{"compound": "Ir2InGa", "space_group": "P4/mmm, No. 123", "system": "(110) facet, 8.4-Å-thick slab", "method": "r2SCAN", "mean distance to the nearest neighbour [Å]": 2.614, "distance between the film's outermost nuclei [Å]": 6.861, "shortest distance between two atoms [Å]": 2.517}
{"compound": "TaAu5", "space_group": "C2/m, No. 12", "system": "under biaxial strain of +3% in the (001) plane, other dimensions fixed", "method": "r2SCAN", "mean distance to the nearest neighbour [Å]": 2.875, "shortest distance from Ta to its first shell of neighbours [Å]": 2.855, "longest distance from Ta to its first shell of neighbours [Å]": 3.096}
{"compound": "AuCuO2", "space_group": "R-3m, No. 166", "system": "cell parameters taken from YCuO2", "method": "PBEsol", "mean distance to the nearest neighbour [Å]": 1.933, "mean distance from the Au site to its 6 nearest neighbours [Å]": 2.257}
{"compound": "Ag3AsO4", "space_group": "P-43n, No. 218", "system": "under biaxial strain of -3% in the (001) plane, other dimensions fixed", "method": "r2SCAN", "mean distance to the nearest neighbour [Å]": 1.925, "shortest distance from O to its first shell of neighbours [Å]": 1.702, "longest distance from O to its first shell of neighbours [Å]": 1.702}
{"compound": "TiW2Mn", "space_group": "P4/nmm, No. 129", "system": "under biaxial strain of +2.4% in the (001) plane, other dimensions fixed", "method": "r2SCAN", "mean distance to the nearest neighbour [Å]": 2.677, "shortest distance from W to its first shell of neighbours [Å]": 2.692, "longest distance from W to its first shell of neighbours [Å]": 3.231}
{"compound": "chalcopyrite-type ZnSiP2", "system": "-3% [110] uniaxial strain, lateral dimensions fixed", "method": "r2SCAN", "mean distance to the nearest neighbour [Å]": 2.254, "shortest distance from P to its first shell of neighbours [Å]": 2.231, "longest distance from P to its first shell of neighbours [Å]": 2.343}
{"compound": "Ga5PAsSb3", "space_group": "R3m, No. 160", "system": "cell parameters taken from Al5PAsSb3", "method": "r2SCAN", "mean distance to the nearest neighbour [Å]": 2.517, "mean distance from the Ga site to its 4 nearest neighbours [Å]": 2.575}
{"compound": "CaNiAl", "space_group": "Pbcm, No. 57", "system": "(010) facet, 15.0-Å-thick slab", "method": "r2SCAN", "mean distance to the nearest neighbour [Å]": 2.568, "distance between the film's outermost nuclei [Å]": 14.12, "shortest distance between two atoms [Å]": 2.324}
{"compound": "YBrClI", "space_group": "P-1", "system": "+1% uniaxial strain along [010], other dimensions held", "method": "r2SCAN+D3(BJ)", "mean distance to the nearest neighbour [Å]": 2.863, "shortest distance from Cl to its first shell of neighbours [Å]": 2.711, "longest distance from Cl to its first shell of neighbours [Å]": 3.465}
{"compound": "NbRu3Ge2", "space_group": "P4/mmm", "system": "(101) surface, 8.6 Å film", "method": "r2SCAN", "mean distance to the nearest neighbour [Å]": 2.526, "distance between the film's outermost nuclei [Å]": 7.607, "shortest distance between two atoms [Å]": 2.466}
{"compound": "Y2Nb3FeGe4", "space_group": "C222, No. 21", "system": "cell parameters taken from Y2TaNb3Ge4", "method": "r2SCAN", "mean distance to the nearest neighbour [Å]": 2.699, "mean distance from the Fe site to its 8 nearest neighbours [Å]": 2.729}
{"compound": "NbPt3", "space_group": "P21/m, No. 11", "system": "under biaxial strain of -3.6% in the (010) plane, other dimensions fixed", "method": "r2SCAN", "mean distance to the nearest neighbour [Å]": 2.685, "shortest distance from Pt to its first shell of neighbours [Å]": 2.659, "longest distance from Pt to its first shell of neighbours [Å]": 2.806}
{"compound": "TaNb2MoC4", "space_group": "Cm, No. 8", "system": "[100]–[010] shear strain: +5.4%", "method": "r2SCAN", "mean distance to the nearest neighbour [Å]": 2.160, "shortest distance from Nb to its first shell of neighbours [Å]": 2.160, "longest distance from Nb to its first shell of neighbours [Å]": 2.362}
{"compound": "ScZr2Zn6", "system": "(10-10) film, about 13 Å thick ({11-20} on the underlying hexagonal axes), with Li for the outermost Zn", "method": "PBEsol", "mean distance to the nearest neighbour [Å]": 2.619, "height between the outermost atoms [Å]": 11.90, "distance from a replaced site to the nearest atom of the rest of the film [Å]": 2.922}
{"compound": "Mo2ReSSe5", "space_group": "Cm", "system": "sheet, 2 layers", "method": "r2SCAN+D3(BJ)", "mean distance to the nearest neighbour [Å]": 2.454, "height between the outermost atoms [Å]": 9.808, "mean spacing of the layers [Å]": 6.410}
{"compound": "CuFeSb", "system": "(11-20)-oriented film, approximately 8 Å thick, with Ag on the outermost Cu sites", "method": "PBEsol", "mean distance to the nearest neighbour [Å]": 2.510, "height between the outermost atoms [Å]": 7.287, "distance from a replaced site to the nearest atom of the rest of the film [Å]": 2.640}